First-principles data

Sr<sub>4</sub>P<sub>2</sub>O(001) (I4/mmm)/Si(100) (Fd-3m) by r²SCAN+rVV10 => work of separation 1.42 J/m2, shortest interatomic distance across the interface 2.28 angstrom, interface dipole -1.74 eV
KF(100) (Fm-3m)/Si<sub>3</sub>N<sub>4</sub>(10-10) (P6<sub>3</sub>/m) by r²SCAN+rVV10 => work of separation 1.50 J/m2, shortest interatomic distance across the interface 1.69 angstrom, interface dipole -3.55 eV
BN(100) (F-43m)/Ca<sub>3</sub>WO<sub>6</sub>(001) (P2<sub>1</sub>/c) by r²SCAN+rVV10 => work of separation 2.54 J/m2, shortest interatomic distance across the interface 1.39 angstrom, interface dipole 2.50 eV
InSiTe<sub>3</sub>(0001) (P-31m)/Ba<sub>2</sub>PbO<sub>4</sub>(112) (I4/mmm) by r²SCAN+rVV10 => work of separation 0.73 J/m2, shortest interatomic distance across the interface 1.60 angstrom, interface dipole 0.84 eV
WO<sub>3</sub>(001) (P4/nmm)/TiO<sub>2</sub>(112) (I4<sub>1</sub>/amd) by r²SCAN+rVV10 => work of separation 1.30 J/m2, shortest interatomic distance across the interface 1.95 angstrom, interface dipole -0.30 eV
HoRh(110) (Pm-3m)/Ir<sub>2</sub>P(110) (Fm-3m) by r²SCAN+rVV10 => work of separation 3.75 J/m2, shortest interatomic distance across the interface 2.36 angstrom, junction contact potential -1.37 eV
Cd(0001) on YF3(001) (β-YF3 structure) by r²SCAN+rVV10 (remark: this method failed a lab check: a work of adhesion's change between two substrates) => work of separation 0.43 J/m2, W<sub>adh</sub> (upper limit 2 × metal surface energy) 0.43 J/m2, contact angle (CA) 94 degrees
Pt(110) (Fm-3m)/ZnS(110) (F-43m) by r²SCAN+rVV10 (remark: this method failed a lab check: work of separation) => work of separation 1.92 J/m2
Ba<sub>2</sub>ZnN<sub>2</sub>(001) (I4/mmm)/Ca<sub>4</sub>P<sub>2</sub>O(001) (I4/mmm) by r²SCAN+rVV10 => work of separation 0.79 J/m2, shortest interatomic distance across the interface 2.38 angstrom, interface dipole -1.80 eV
P-4m2 InGaAs2(100) [zincblende (110)] on C2221 Y3TaO7(100) by r²SCAN+rVV10 => work of separation 0.90 J/m2, shortest interatomic distance across the interface 2.19 angstrom, interface dipole 1.94 eV
Sb<sub>2</sub>Te<sub>3</sub>(0001) (R-3m)/YScO<sub>3</sub>(110) (Pnma) by r²SCAN+rVV10 => work of separation 0.35 J/m2, shortest interatomic distance across the interface 3.09 angstrom, interface dipole 0.41 eV
InGaN<sub>2</sub>(100) (Pmc2<sub>1</sub>) [wurtzite (11-20)]/AlInAs<sub>2</sub>(112) (P-4m2) [zincblende (110)] by r²SCAN+rVV10 => work of separation 1.42 J/m2, shortest interatomic distance across the interface 1.86 angstrom, interface dipole -0.43 eV